intermetallic CsGa₇ (space group No. 166) by HSE06 + spin-orbit coupling => undoped conductivity over relaxation time (a, 300 K) 190 ×10¹⁸ per Ω m s, undoped conductivity over relaxation time (a, 600 K) 180 ×10¹⁸ per Ω m s, undoped conductivity over relaxation time (a, 900 K) 170 ×10¹⁸ per Ω m s, undoped conductivity over relaxation time (c, 300 K) 23 ×10¹⁸ per Ω m s, undoped conductivity over relaxation time (c, 600 K) 19 ×10¹⁸ per Ω m s, undoped conductivity over relaxation time (c, 900 K) 17 ×10¹⁸ per Ω m s
Y₄SnTe₄ (yttrium tin telluride) (space group No. 12) by r²SCAN + spin-orbit coupling (remark: The undoped crystal's own electrons and holes change the coefficient by 10 μV/K or more up to 10²⁰ per cm³ at 300 K, up to 10²⁰ at 600 K and up to 10²⁰ at 900 K, and the second set's often at heavier doping and lower temperature too. Those values, of which some even have their sign reversed, hang on the overlap, and on giving electrons and holes the same relaxation time. r2SCAN can close a real gap. HSE06 gives these bands no gap) => undoped conductivity over relaxation time (best conducting, 300 K) 29 ×10¹⁸ per Ω m s, undoped conductivity over relaxation time (best conducting, 600 K) 33 ×10¹⁸ per Ω m s, undoped conductivity over relaxation time (best conducting, 900 K) 38 ×10¹⁸ per Ω m s, undoped conductivity over relaxation time (second, 300 K) 16 ×10¹⁸ per Ω m s, undoped conductivity over relaxation time (second, 600 K) 18 ×10¹⁸ per Ω m s, undoped conductivity over relaxation time (second, 900 K) 22 ×10¹⁸ per Ω m s